Computed values

hexagonal AgTlS (P-6m2)
functional: PBEsol
calculated band gap Eg: 0.00 eV

orthorhombic HgCd3Se4 (Pmn21)
functional: r2SCAN+rVV10
remark: without LO-TO splitting
highest optical phonon frequency at Γ: 195 cm-1

Mg2InSbN4 (Pmn21), Mg on In's site
functional: r2SCAN with HSE06 band edges
ε(0/−) − Ev: 0.56 eV
Ec − ε(0/−): 1.68 eV

orthorhombic CsAgCl2, S replacing Cl, Wyckoff 4c, x = 0, y = 0.72, z = 0.25, in the chemical potential limit that most favors the defect
functional: r2SCAN+rVV10 with HSE06 band edges
remark: further charges may be stable
E_f(q = 0, EF = E_VBM): 0.68 eV
E_f(q = -1, EF = E_VBM): 2.26 eV

Nb2CoPt5 (Amm2)
functional: r2SCAN
bulk modulus: 255 GPa

cubic LiCo2Si (Fm-3m)
functional: AM05
remark: without LO-TO splitting
highest optical phonon frequency at Γ: 561 cm-1

triclinic C10H12CuN4O6 (P-1)
functional: r2SCAN+rVV10
volume per atom: 8.9 Å3/atom

tetragonal TiPtS4 (I41md)
functional: PBEsol
volume per atom: 18.6 Å3/atom

cubic CTe2 (Pa-3), pressurized to 6 GPa
functional: rVV10
remark: without LO-TO splitting
highest optical phonon frequency at Γ: 1035 cm-1

tetragonal CaAgZnSi2 (I-4m2), (001) in-plane biaxial strain of +3%, no out-of-plane cell relaxation
functional: HSE06
min. optical phonon freq. at Γ (imag. as negative): 78.89 cm-1

KTlO2 (R-3m), N on O's site, in the growth that favours it most
functional: r2SCAN with HSE06 band edges
E_f(q = +3, EF = E_VBM): 0.92 eV
E_f(q = +2, EF = E_VBM): 1.98 eV
E_f(q = 0, EF = E_VBM): 4.23 eV
E_f(q = -1, EF = E_VBM): 5.75 eV

CaPt2AlSn (P4/nmm)
functional: r2SCAN
interband ε2 at 0.5 eV: 100
interband ε2 at 0.75 eV: 46
interband ε2 at 1 eV: 34
interband ε2 at 1.25 eV: 25
interband ε2 at 1.5 eV: 20
interband ε2 at 2 eV: 9.7

Ca5In2 (R-3m)
functional: r2SCAN
interband ε2 at 0.5 eV: 25
interband ε2 at 0.75 eV: 28
interband ε2 at 1 eV: 27
interband ε2 at 1.25 eV: 27
interband ε2 at 1.5 eV: 20
interband ε2 at 2 eV: 14

rhombohedral Mn2Co4AlSn (R-3m)
functional: PET-OMat-S (machine-learned potential)
remark: without LO-TO splitting
highest optical phonon frequency at Γ: 338 cm-1

monoclinic MoAlSi (C2), (130) facet
functional: r2SCAN
surface energy γ: 2.20 J/m2

rhombohedral Ba3Al3As5 (R-3c), Al self-interstitial
functional: r2SCAN+rVV10 with HSE06 band edges
E_ZPL (electron capture, initial charge +2): 1.36 eV
lattice relaxation energy for electron capture by the +2 charge state: 0.43 eV
peak photon energy emitted if electron capture by the +2 charge state is radiative: 0.93 eV
emission linewidth at 300 K for electron capture by the +2 charge state: 0.36 eV

orthorhombic TaRh6Ga5 (Cmmm), (010) facet
functional: RPBE
DFT (RPBE) adsorption energy for H*: 0.00 eV
DFT (RPBE) adsorption energy for S*: -0.79 eV
RPBE adsorption energy difference E_ads(H) − E_ads(S): 0.79 eV

ilmenite-type ZnSnO3 (R-3), Al on Sn's site, in the growth that favours it most
functional: r2SCAN with HSE06 band edges
remark: further charges may be stable
formation energy with the Fermi level at midgap: 1.52 eV

tetragonal Zr2GeP3 (P-4m2)
functional: HSE06
density of states within about 0.2 eV of the Fermi energy: 0.252 states/eV per atom

trigonal CaMg2Sb2 (P-3m1), 300 K
functional: r2SCAN+rVV10
50% quantile of the κL-weighted phonon frequency distribution: 49 cm-1
90% quantile of the κL-weighted phonon frequency distribution: 99 cm-1

R-3m AgScO2(0001) on I4/mmm BaO2(001)
functional: r2SCAN+rVV10
work of separation: 0.975 J/m2
closest atomic contact across the interface: 2.13 Å
interface dipole potential: -0.275 eV

La4Sb2S3 (P-3m1)
functional: optB88-vdW
remark: doubtful: the gap is so narrow that the bands may be inverted
electron effective mass m*: 0.50 m0

scandium phosphide/gallium nitride (0001) contact
functional: r2SCAN with HSE06 band edges
remark: this method failed its lab check
n-type barrier height: 1.57 eV
p-type barrier height: 1.59 eV

trigonal HfZrS2Te2 (P-3m1)
functional: vdW-DF3-opt1
density of states within about 0.2 eV of the Fermi energy: 0.321 states/eV per atom

hexagonal Hf6AgAs2 (P-62m)
functional: r2SCAN
unscreened Drude ħω_p: 3.35 eV
minimum Drude plasma frequency over polarization directions: 2.15 eV
lowest bulk plasmon energy: 18.01 eV
absorptance averaged over the solar spectrum in the opaque limit: 45 %
VLT (10 nm film): 22 %
energy width ΔE of the hyperbolic window: 0.00 eV

monoclinic BaGeAs2O8 (C2/m), neutral Ge-on-As antisite defect, calculated in a cell of 36 atoms
functional: HSE06
calculated maximum bandgap in the neighbourhood of the Fermi energy: 2.854 eV
calculated HOMO-LUMO energy gap ΔEHL: 2.076 eV
total spin moment per cell: 1 μ_B
maximum site-projected spin moment: 0.756 μ_B

Sc5W3IrHg (R3m)
functional: r2SCAN, intrinsic part, bands filled at 300 K
spin Hall conductivity (r2SCAN): -61 ħ/e S/cm
collinear spin Hall conductivity from r2SCAN with spins parallel to the spin current: 140 ħ/e S/cm

monoclinic Bi2CuPtO6 (P21/c)
functional: r2SCAN
energy above hull (E_hull): 72 meV per atom
cohesion energy: 4.08 eV per atom
density: 9.81 g cm⁻³
formation energy E_f calculated with spin–orbit coupling (SOC): -0.878 eV per atom

tetragonal FeOF (P42/m)
functional: r2SCAN+U and HSE06
electronic dielectric constant: 4.00
ionic dielectric constant ε_ion: 9.34
index of refraction: 2.00
optical anisotropy Δn: 0.205
sub-bandgap reflectance: 0.111
αel: 3.91 Å³ per formula unit

orthorhombic Cs2MnVSe4 (Fddd)
functional: r2SCAN+rVV10
volume per atom: 33.1 Å3/atom

orthorhombic La3SnS2 (Immm)
functional: r2SCAN+rVV10
bare plasma frequency ωpl: 3.15 eV
Fermi velocity vF (rms): 5.33 ×10⁵ m/s
product of electrical resistivity ρ and carrier mean free path λ: 27.4 ×10⁻¹⁶ Ω m²
lowest plasma frequency ωp: 2.79 eV
largest principal value of ωp: 3.42 eV
ρ × λ (best axis): 25.2 ×10⁻¹⁶ Ω m²

HfTiZr4Si4 (P4/m), +1% biaxial strain in the (001) plane
functional: HSE06
density of states within about 0.2 eV of the Fermi energy: 0.615 states/eV per atom
E(ε) − E(0): 3.159 meV per atom
mean in-plane stress σ∥ (positive = tensile): 2.815 GPa